Simulation summary

orthorhombic Ge4 Nd4 Pb1 Sn1 Zn12 (131) (space group Pmm2) by DFT-r2SCAN → surface energy 0.84 J/m2
rucklidgeite (PbBi<sub>2</sub>Te<sub>4</sub>), (0001) surface plane, top layer Te, then Bi by r2SCAN+rVV10 → surface energy 0.15 J/m2
tetragonal HfZr<sub>2</sub>P (hafnium zirconium phosphide) (space group P4<sub>2</sub>/n), (100) surface plane by DFT-r2SCAN → surface energy 2.02 J/m2
rhombohedral Cd1 Ga4 S1 Sb4 (11-20) (space group R3m) by r2SCAN+rVV10 → surface energy 0.64 J/m2